Calculated properties

Nb4Zr [I4/m] by DFT (r2SCAN) → magnetization M 0.00 Bohr magnetons per atom
CoNi [Pnma] by DFT (r2SCAN) → magnetization M 1.30 Bohr magnetons per atom; vs measured: Co0.5Ni0.5 (alloy, fcc, Fm-3m): saturation moment per atom = 1.173 μB (298 K)
C15 Cr2Nb by r2SCAN0 → magnetization M 1.29 Bohr magnetons per atom
L12 Fe3Pt [Pm-3m] by DFT (r2SCAN) → magnetization M 2.34 Bohr magnetons per atom; vs measured: saturation moment per atom = 2.2 μB (Cu3Au (L1_2) type, ordered, extrapolated to 0 K, magnetization)
AgHfSn2 [P4/mmm] by DFT (r2SCAN) → magnetization M 0.00 Bohr magnetons per atom
Bi3S5 [P2_1/m] by r2SCAN+rVV10 → magnetization M 0.00 Bohr magnetons per atom
Co12InN3Zn3 [R-3m] by DFT (r2SCAN) → magnetization M 0.76 Bohr magnetons per atom
CdAsP [Pna21] by hybrid DFT (HSE06) → magnetization M 0.00 Bohr magnetons per atom